According to GFN1-xTB (tight binding), Ga<sub>6</sub>ScAlO<sub>12</sub> [R-3] has a cell volume (hexagonal axes, 60 atoms) of 633.4 Å³.